Computed values

Compound, Space group, System, Method, Remark, Result
(001) monoclinic Mg2IrZn2 surface, C2/c, 6.6 Å thick layer, DFT (PBEsol), doubtful, "near-Fermi-level density of states (DOS, window half-width ≈ 0.2 eV) 0.359 states/eV per atom"
rhombohedral SnAt2, R-3m, -, hybrid DFT (HSE06), -, calculated lowest direct band-gap energy E_dir 1.536 eV
monoclinic AgGaSe2O8, C2/m, uniaxial strain ε = +3.6% along [001], DFT (r2SCAN), -, mean atomic volume 13.7 Å^3/atom
monoclinic CaAu6, C2/c, -, DFT (r2SCAN), -, bulk elastic modulus 113 GPa
orthorhombic Ca2PdZn2, Immm, -, DFT (PBEsol), without LO-TO splitting, highest-frequency Γ mode without LO–TO splitting 228 1/cm
delta-WN, P-6m2, -, HSE03, -, "near-Fermi-level density of states (DOS, window half-width ≈ 0.2 eV) 0.446 states/eV per atom; mean Fermi speed 8.041 10⁵ m/s"
triclinic Lu2MgFeO6, P-1, -, r2SCAN+U, -, shortest Fe–O bond length 1.81 Å; shortest Mg–O bond length 1.96 Å; shortest Lu–O bond length 2.18 Å
C10H10O6, P-1, -, DFT (r2SCAN), -, r2SCAN band gap without spin-orbit coupling 3.56 eV
rhombohedral Ba3Si2O7, R-3c, -, DFT (r2SCAN), -, mean atomic volume 17.8 Å^3/atom
Fe6Ge2P, P-62m, "(10-10) surface, 5.5 Å film", MACE-MPA-0 (machine-learned potential), -, surface formation energy 1.73 J m-2
cubic KNa2P, Fm-3m, -, DFT (PBEsol), -, lowest ω_opt(Γ) (< 0 if imaginary) 126.5 1/cm; Δn (ne − no) 0.000
BeCN2, Pna21, -, hybrid DFT (HSE06), -, mean atomic volume 6.1 Å^3/atom
orthorhombic Y2TeSe2, Immm, -, rev-vdW-DF2, -, ΔEf -1.76 eV/atom
delta′-NbN, -, "selenium incorporated on the nitrogen sublattice, sublattice concentration 1/18", r2SCAN+D3(BJ), -, "near-Fermi-level density of states (DOS, window half-width ≈ 0.4 eV) 0.201 states/eV per atom"
orthorhombic ZnAs, Pbca, -, OFR2, -, ΔEf -0.17 eV/atom
Ta(110)–1L-TiS3 interface, -, -, r2SCAN+rVV10, the sheet didn't stay whole, work of separation without relaxation 6.54 J m-2; vertical distance between the monolayer and the surface 1.90 Å; contact work function 4.99 eV; change in E_vac after adding the 2D layer -0.185 eV
KTl2MgF5, Immm, -, r2SCAN shifted to the HSE06 gap, -, direct optical absorption onset E_onset at 1 μm⁻¹ 4.67 eV; calculated offset of the absorption onset above the band gap 0.24 eV; direct optical absorption onset E_onset at 10 μm⁻¹ 4.72 eV; optical absorption coefficient for vertical transitions at a wavelength of 589 nm 0.00 per μm; ideal solar conversion efficiency of a 0.5 micron thick PV cell without phonon-assisted absorption 0.0 %
tetragonal Ca2Rh4GaGe3, P-4m2, -, DFT (r2SCAN), -, product of resistivity and electron mean free path along the least favourable axis 27.1 ×10⁻¹⁶ Ω m²
orthorhombic Ca5SiO4(AsO4)2, P212121, -, r2SCAN shifted to the HSE06 gap, -, refractive index n along [100] at λ = 589 nm 1.71; refractive index at 589 nm for light polarized along b 1.71; index of refraction along c at a wavelength of 589 nm 1.72
In2AlVO6, R3, -, r2SCAN+U, -, bulk elastic modulus 193 GPa
(010) orthorhombic WMoS4 surface, Amm2, "terminated by 2 S, with WMo beneath", r2SCAN+rVV10, -, surface formation energy 0.18 J m-2
orthorhombic La6Co2Ag, Immm, -, DFT (r2SCAN), -, La 5d projected DOS at the Fermi level (states/eV per La atom) 0.79; La 4f projected DOS at the Fermi level (states/eV per La atom) 0.074; Co 3d projected DOS at the Fermi level (states/eV per Co atom) 0.39; Ag 4d projected DOS at the Fermi level (states/eV per Ag atom) 0.041
triclinic Ni7Pt2Cu, P-1, -, DFT (r2SCAN), -, product of resistivity and electron mean free path along the least favourable axis 11.5 ×10⁻¹⁶ Ω m²; spin polarisation of the current 68 %
Mn6FeIr, P4/mmm, -, DFT (r2SCAN), -, bulk elastic modulus 124 GPa
CoGe, P6/mmm, -, DFT (PBEsol), -, mean atomic volume 13.3 Å^3/atom
Sc2Te0.312S2.688, Fddd, random alloy, hybrid DFT (HSE06), -, calculated electronic band gap Eg with SOC included 1.37 eV; calculated direct band gap 1.51 eV; calculated band gap bowing parameter 3.08 eV; Eg bowing b including spin-orbit effects 3.77 eV
orthorhombic Sc2HfO5, Cmcm, -, DFT (r2SCAN), -, ΔEf -3.82 eV/atom
SnGeO4, I41/a, -, r2SCAN+rVV10, -, volumetric mass density 6.69 g/cc; decomposition energy ΔEd (compound minus competing phases) 34 meV/atom; cohesive energy 5.05 eV/atom
monoclinic Ta2O3(TeO3)2, P21/c, interstitial tantalum, r2SCAN with HSE06 band edges, -, number of singly occupied orbitals in the +5 charge state 0.00; number of singly occupied orbitals in the +1 charge state 0.00; number of singly occupied orbitals in the 0 charge state 1; number of singly occupied orbitals in the -1 charge state 0.00
rhombohedral Cu6Zn8Ge, R-3, -, DFT (r2SCAN), -, real dielectric function ε1(633 nm) -15; ε2 at 633 nm 19
Ba2CaAu3Sn4, P-4m2, -, DFT (r2SCAN), -, shear modulus μ 18.5 GPa; E 49.9 GPa; Poisson's ratio (μ) 0.35; volumetric mass density 8.13 g/cc; bulk modulus of elasticity 53.9 GPa
tetragonal Ca2Zn, I4/mcm, -, DFT (r2SCAN), -, Zn quadrupolar coupling constant CQ (absolute value) 2.19 MHz; highest zero-field quadrupole resonance frequency of the Zn nuclei 0.658 MHz